cubic Ga6FeTb4Ge6 (Im-3m) by DFT-r2SCAN -> elastic constant C<sub>11</sub> 126 GPa, elastic constant C<sub>12</sub> 61.1 GPa, elastic constant C<sub>44</sub> 45.6 GPa
rhombohedral ordered CdS<sub>0.25</sub>Se<sub>0.75</sub> (R3m, No. 160) by evGW@r²SCAN -> calculated band gap 1.70 eV